Q: What does r²SCAN give for Rb2Sb4S7 (#14)?
A: The ρ_calc is 3.82 g cm⁻³, the decomposition energy (negative if stable) is 7 meV atom⁻¹ and the cohesive energy per atom is 3.15 eV per atom.

Task: estimate the r²SCAN result for Si4O7S2 (#5).
Answer: atomic volume 16 Å3/atom

Task: estimate the r²SCAN result for NbAl5 (#182).
Answer: bulk elastic modulus 118 GPa

Task: estimate the r2SCAN+rVV10 result for La3SnSb2 (Immm).
Answer: D(E_F) 0.57 per eV per atom

Q: What does r2SCAN+U give for K2NiF4 (#139) (at 300 K)?
A: The lattice component of thermal conductivity (κ_l) is 2.8 W/m-K, the lattice thermal conductivity κ_l in the absence of isotopic disorder is 2.8 W/m-K, the phonon thermal conductivity for a grain size of 100 nm is 2.2 W/m-K, the lattice component of thermal diffusivity is 1.1 mm²/s, the ρc_v is 2.48 MJ/(m³ K) and the C_v-weighted anharmonic phonon linewidth as % of frequency is 4.8.

Task: estimate the r²SCAN result for HfTa5Mo6 (#71).
Answer: bulk elastic modulus 225 GPa

Q: What does r2SCAN+U+rVV10 give for CuZrTiO5 (#19)?
A: The largest atomic magnetic moment is 0.69 μ_B, the magnetization is 0.00 T and the energy by which FM order is favored over the best competing order is -13 meV per magnetic atom.